Simulation summary

MgHgO2 (space group R-3m) by r2SCAN+rVV10 -> cell volume V (hexagonal axes) 157.6 Å³, number of formula units Z 3, volume per atom 13.13 Å³
NaAl(BF4)F3 (space group R3) by r²SCAN -> cell volume V (hexagonal axes) 516.6 Å³, number of formula units Z 3
cubic perovskite CsMgF3 by PBE -> cell volume V (5 atoms) 76.81 Å³
MoSSe (space group P-3m1) by PBE+D3(BJ) -> cell volume V (Z = 2) 110.7 Å³
Pt5Ni7 (space group P2) by MEAM (force field) -> cell volume V 153.0 Å³, number of atoms in the cell 12, volume per atom 12.75 Å³
Zr6FePb2 (space group P-62m) by r²SCAN -> cell volume V 199.3 Å³, number of formula units Z 1, volume per atom 22.15 Å³
stannite Cu2HgSnSe4 (space group I-42m) by PET-OMat-S (machine-learned potential) -> cell volume V (16 atoms) 407.9 Å³, volume per atom 25.50 Å³
Ta6Pd7 (space group R-3m) by PET-OMat-S (machine-learned potential) -> cell volume V (hexagonal axes) 647.1 Å³, number of atoms in the cell 39
SrCaZn4P4 (space group C2/m) by PBEsol -> cell volume V 384.3 Å³, number of atoms in the cell 20, volume per atom 19.21 Å³
ZrAg2Ga (space group I4/mmm) by PET-OMAD-S (machine-learned potential) -> cell volume V (Z = 2) 141.3 Å³
pyrargyrite (Ag3SbS3) by r2SCAN+rVV10 -> cell volume V (hexagonal axes) 976.1 Å³, number of atoms in the cell 42, volume per atom 23.24 Å³
Ti3In (space group P4/mmm) by r²SCAN -> cell volume V 73.13 Å³, number of formula units Z 1
Zn15PdTe15 (space group Pmm2) by r²SCAN -> cell volume V 1737 Å³, number of formula units Z 2
ilmenite CdSnO3 (space group R-3) by SevenNet-l3i5 (machine-learned potential) -> cell volume V (hexagonal axes, Z = 6) 408.4 Å³
CdZn2Te3 (space group Cc) by r²SCAN -> cell volume V 734.6 Å³, number of atoms in the cell 24
Cs3Cr2SnCl9 (space group C2) by r2SCAN+U+rVV10 -> cell volume V 853.2 Å³, number of atoms in the cell 30
Zr3CoZn (space group Pnn2) by r²SCAN -> cell volume V (20 atoms) 372.0 Å³
HfAgZnIn (space group P4mm) by PBEsol -> cell volume V 72.22 Å³, number of atoms in the cell 4
alpha-CsReO4 by PBEsol -> cell volume V 511.4 Å³, number of formula units Z 4
Ta2O5 (space group Pbam) by r²SCAN -> cell volume V (Z = 2) 242.0 Å³
Sc3Rh2Ag (space group P4/mmm) by r²SCAN -> cell volume V (Z = 1) 106.2 Å³, volume per atom 17.70 Å³
Ti6O (space group P-31m) by PBEsol -> cell volume V (Z = 1) 103.6 Å³
Zr4NiPt3Ge4 (space group Pm) by r²SCAN -> cell volume V (Z = 1) 201.0 Å³, volume per atom 16.75 Å³
cubic GeTe by PBEsol -> cell volume V 204.7 Å³, number of formula units Z 4
Sn3Ge3P8 (space group R3) by PBE -> cell volume V (hexagonal axes, 42 atoms) 967.8 Å³
Nb2Al3C4 (space group P63/mmc) by r²SCAN -> cell volume V (18 atoms) 201.6 Å³, volume per atom 11.20 Å³
RuO2 (space group P42/mnm) by WC -> cell volume V (Z = 2) 62.25 Å³
MnFeIn2 (space group Fm-3m) by PET-OMat-S (machine-learned potential) -> cell volume V 270.1 Å³, number of atoms in the cell 16
TaNbTi4Mo2 (space group P-4m2) by r²SCAN -> cell volume V 133.7 Å³, number of atoms in the cell 8, volume per atom 16.72 Å³
Ti3Si2 (space group P4/mbm) by r²SCAN -> cell volume V (10 atoms) 151.3 Å³
Pb2NbSnO6 (space group P4/mmm) by MACE-MPA-0 (machine-learned potential) -> cell volume V 140.3 Å³, number of atoms in the cell 10
Y2ZrGeTe6 (space group C2/m) by r2SCAN+rVV10 -> cell volume V 1306 Å³, number of atoms in the cell 40